DFT results

crystal, space group, functional, remark, result
AgCuZnAlSe4, P3m1, r2SCAN+rVV10, -, cell volume V (16 atoms) 366.7 Å³
Sc2MgCoC, No. 123, r2SCAN, -, cell volume V 79.65 Å³; number of atoms in the cell 5; volume per atom 15.93 Å³
Ga2GeSe, No. 122, r2SCAN+D3(BJ), -, volume of the conventional unit cell 375.7 Å³; number of atoms in the cell 16; volume per atom 23.48 Å³
germanium disulphide, No. 62, r2SCAN+rVV10, -, unit cell volume (Z = 4) 276.6 Å³; volume per atom 23.05 Å³
La2Cu2Ga, No. 127, SevenNet-l3i5 (machine-learned potential), -, conventional cell volume 230.0 Å³; number of formula units Z 2
Ca2BiIO6, No. 146, r2SCAN, -, "unit cell volume (hexagonal axes, 30 atoms) 474.7 Å³"
SbInSe2Te, No. 160, PET-OMAD-S+D3(BJ) (machine-learned potential), -, conventional cell volume (hexagonal axes) 383.2 Å³; number of atoms in the cell 15; volume per atom 25.55 Å³
ferrous dititanate, No. 63, r2SCAN+U, -, cell volume 371.8 Å³; number of formula units Z 4
Ge5C7, No. 25, PET-OMAD-S (machine-learned potential), -, unit cell volume 130.1 Å³; number of formula units Z 1; volume per atom 10.84 Å³
Nb2SiO7, No. 13, r2SCAN+rVV10, -, unit cell volume 238.4 Å³; number of formula units Z 2
WMoS4, No. 187, PBE+D3(BJ), -, conventional cell volume 104.0 Å³; number of formula units Z 1
NpCo2Ge2, I4/mmm, PBEsol, -, conventional cell volume (Z = 2) 152.0 Å³
FeRh3Bi12, R-3, r2SCAN+rVV10, -, "cell volume (hexagonal axes, 48 atoms) 1344 Å³"
CuGa3P2Te2, P-4m2, PBEsol, -, unit cell volume 185.9 Å³; number of formula units Z 1; volume per atom 23.24 Å³
Y2PtAuGa4Al8, I4/mmm, r2SCAN, -, volume of the conventional unit cell (32 atoms) 587.3 Å³
3R-molybdenum(IV) telluride, No. 160, rev-vdW-DF2, -, "unit cell volume (hexagonal axes, 9 atoms) 231.7 Å³; volume per atom 25.75 Å³"
RbKTe5, No. 8, r2SCAN+rVV10, -, volume of the conventional unit cell (Z = 2) 527.2 Å³
Zr3SnH, No. 221, r2SCAN, -, volume of the unit cell (Z = 1) 89.98 Å³
Pb2RuTaO6, Pmm2, rev-vdW-DF2, -, cell volume 130.4 Å³; number of formula units Z 1
SnGeP4Te8, No. 12, rev-vdW-DF2, -, volume of the conventional unit cell (28 atoms) 748.6 Å³
Cu3SbS4, I-43m, AM05, -, unit cell volume 268.5 Å³; number of formula units Z 2
Co2AuCuSn4, No. 164, SevenNet-0 (machine-learned potential), -, unit cell volume (8 atoms) 152.9 Å³
TiZr5N6, No. 187, PBEsol, -, unit-cell volume (12 atoms) 136.9 Å³; volume per atom 11.41 Å³
BaPtNiAl5, No. 44, PET-OMat-S (machine-learned potential), -, unit cell volume 312.5 Å³; number of atoms in the cell 16; volume per atom 19.53 Å³
beta-divanadium pentoxide, No. 11, PBE+D3(BJ), -, conventional cell volume (Z = 2) 162.2 Å³; volume per atom 11.59 Å³
SnTiSSe3, No. 6, rVV10, -, unit cell volume 147.7 Å³; number of formula units Z 1
TaSi2, C2/m, r2SCAN, -, conventional cell volume (Z = 4) 195.8 Å³; volume per atom 16.31 Å³
ScSi2, Cmcm, r2SCAN, -, volume of the conventional unit cell (12 atoms) 201.9 Å³
Au3Cu3Sn2, No. 25, MACE-MPA-0 (machine-learned potential), doubtful: it relaxed to a cell whose proportions differ from the given one's by over 8%, unit cell volume (Z = 1) 142.1 Å³; volume per atom 17.76 Å³
Ti2CoCu, P4/mmm, PET-OMat-S (machine-learned potential), -, unit cell volume (4 atoms) 55.26 Å³
SrCa11(O2)6F12, P1, r2SCAN, -, volume of the unit cell (Z = 1) 477.7 Å³
La2PdSiO6, No. 2, r2SCAN, -, unit cell volume 1175 Å³; number of atoms in the cell 80